We ran r2SCAN+DMFT at 600 K with a fixed double counting on tetragonal TiMnPt₂ (#139) (double counting: fixed, bands: r2scan, kelvin: 600) and found that its spectral weight on magnetic ions normalised to the total at the poorer edge of the DMFT energy gap, assigned 0 if there is no gap or a broad band sets it is 0.00 % and its average long-lived magnetic moment of the Mn atoms from DMFT is 3.34 μ_B.